Calculated properties

wurtzite beryllium telluride, at 300 K by DFT-r2SCAN → cubic anharmonic force as a percentage of the harmonic force at classical thermal displacements 17, percent of heat-carrying phonon scattering due to four-phonon processes 10, percent of lattice heat conduction due to interband phonon tunneling 0.00
PtCu5Al2 [Pbam] by DFT-r2SCAN → platinum 5d density of states at the Fermi energy per eV per platinum atom 0.30, copper 3d density of states at the Fermi energy per eV per copper atom 0.11, aluminum 3p density of states at the Fermi energy per eV per aluminum atom 0.50